Simulation summary

[r2SCAN] Ti5Pd (P4/mmm): volume = 16.7 A^3/atom
[r2SCAN+rVV10] C9H14N3O10S3Tb (P-1, #2): volume = 10.1 A^3/atom
[r2SCAN] ThCr2Si2-type ScCo2Si2: volume = 13.4 A^3/atom
[MS1] BaPdCuGa (R3m, #160): volume = 23.3 A^3/atom